Calculated properties

Crystal & Symmetry & Case & Functional & Remark & net magnetic moment μ [μB/atom] \\
\hline
RuCu & - & (11$\bar{2}$0)-oriented film, about 8 Å thick, with Mn for the outermost Ru & DFT-r2SCAN & doubtful & 0.46 \\
MnN$_{2}$Se$_{2}$ & P$\bar{3}$m1, No. 164 & +3% biaxial strain in the (0001) plane, other dimensions held & r2SCAN+rVV10 & - & 0.60 \\
Cr$_{3}$SnO$_{8}$ & P2, No. 3 & - & DFT-HSE06 & - & 0.50 \\
Fr$_{2}$LiCeBr$_{6}$ & Fm$\bar{3}$m, No. 225 & - & r2SCAN+U & - & 0.10 \\
YCrO$_{3}$ & R3c, No. 161 & - & r2SCAN+U & - & 0.00 \\
V$_{6}$Rh$_{7}$Al$_{16}$ & I4/mmm, No. 139 & - & DFT-PBE & - & 0.09 \\
Ni$_{2}$Ir$_{4}$GaAl & P4/mmm, No. 123 & - & r2SCAN-L & - & 0.44 \\
AcCrOSe2 & C2/m & - & DFT-r2SCAN & - & 0.00 \\
CuSiO$_{3}$ & Pmma, No. 51 & +3% uniaxial strain along [010] & LDA+U & not the ground state & 0.20 \\
MgRe$_{2}$N$_{4}$ & P2, No. 3 & - & DFT-r2SCAN & - & 0.00 \\
TiMnPt$_{2}$ & I4/mmm, No. 139 & - & HISS & - & 1.19 \\
HfRhCu$_{2}$ & I4/mmm, No. 139 & - & DFT-r2SCAN & - & 0.00 \\